{"formula": "Zr3PtN", "sg": "Cmcm", "xc": "PBEsol", "unit cell volume [Å³]": 333.4, "number of atoms in the cell": 20, "volume per atom [Å³]": 16.67}
{"formula": "Mg4Co4Ge4H", "sg": "#111", "xc": "r²SCAN", "unit cell volume [Å³]": 184.7, "number of atoms in the cell": 13}
{"formula": "MoNbN2", "sg": "#156", "xc": "LDA", "unit cell volume (4 atoms) [Å³]": 48.57, "volume per atom [Å³]": 12.14}
{"formula": "yttrium orthotantalate (YTaO4)", "sg": "#4", "xc": "PBEsol", "unit cell volume [Å³]": 140.7, "number of formula units Z": 2, "volume per atom [Å³]": 11.73}
{"formula": "InSnSb", "sg": "I-4m2", "xc": "r²SCAN+rVV10", "unit cell volume [Å³]": 422.9, "number of atoms in the cell": 12, "volume per atom [Å³]": 35.24}
{"formula": "InAl2As2Sb", "sg": "#44", "xc": "MACE-MPA-0+D3(BJ) (machine-learned potential)", "unit cell volume [Å³]": 313.6, "number of formula units Z": 2}
{"formula": "TiVGe4", "sg": "#22", "xc": "PBEsol", "unit cell volume [Å³]": 357.4, "number of atoms in the cell": 24, "volume per atom [Å³]": 14.89}
{"formula": "Cs3SnPb2I9", "sg": "P-3m1", "xc": "SevenNet-0 (machine-learned potential)", "unit cell volume [Å³]": 772.0, "number of formula units Z": 1}
{"formula": "Ba4Au3In", "sg": "#25", "xc": "r²SCAN", "unit cell volume [Å³]": 283.5, "number of formula units Z": 1, "volume per atom [Å³]": 35.44}
{"formula": "Ca2CuSi3", "sg": "#69", "xc": "r²SCAN", "unit cell volume (48 atoms) [Å³]": 969.6, "volume per atom [Å³]": 20.20}
{"formula": "Ag3Zn", "sg": "Fm-3m", "xc": "PBEsol", "unit cell volume (Z = 4) [Å³]": 256.1}
{"formula": "D019 Fe3Sn", "xc": "r²SCAN", "unit cell volume [Å³]": 113.4, "number of formula units Z": 2}
{"formula": "CsTl2VSe4", "sg": "#121", "xc": "r²SCAN+rVV10", "unit cell volume (16 atoms) [Å³]": 507.7}
{"formula": "ordered CaSe0.75S0.25", "sg": "#221", "xc": "r²SCAN+rVV10", "unit cell volume (8 atoms) [Å³]": 200.4, "volume per atom [Å³]": 25.05}
{"formula": "Ra4GdIr3O12", "sg": "#166", "xc": "r²SCAN", "unit cell volume (hexagonal axes, Z = 3) [Å³]": 919.8}
{"formula": "HoBi", "sg": "Fm-3m", "xc": "PBEsol", "remark": "not the ground state", "unit cell volume [Å³]": 245.7, "number of formula units Z": 4}
{"formula": "MoCu", "sg": "Pmmn", "xc": "PBEsol", "unit cell volume (Z = 2) [Å³]": 54.53}
{"formula": "ScZnGa2", "sg": "#166", "xc": "PBEsol", "unit cell volume (hexagonal axes, 12 atoms) [Å³]": 207.3, "volume per atom [Å³]": 17.27}
{"formula": "Al2HfTe5", "sg": "#63", "xc": "r²SCAN+rVV10", "unit cell volume [Å³]": 1101, "number of atoms in the cell": 32, "volume per atom [Å³]": 34.40}
{"formula": "ordered InP0.5As0.5", "sg": "#156", "xc": "r²SCAN", "unit cell volume [Å³]": 325.1, "number of atoms in the cell": 12}
{"formula": "TaTiW2", "sg": "#47", "xc": "optB88-vdW", "unit cell volume [Å³]": 66.07, "number of formula units Z": 1}
{"formula": "w-boron nitride", "sg": "#186", "xc": "r²SCAN+D3(BJ)", "unit cell volume [Å³]": 23.49, "number of atoms in the cell": 4}
{"formula": "La10N2O4Se7S", "sg": "Cm", "xc": "PBEsol", "unit cell volume [Å³]": 1092, "number of atoms in the cell": 48}
{"formula": "SmScP2", "sg": "#166", "xc": "r²SCAN", "unit cell volume (hexagonal axes, Z = 3) [Å³]": 259.2, "volume per atom [Å³]": 21.60}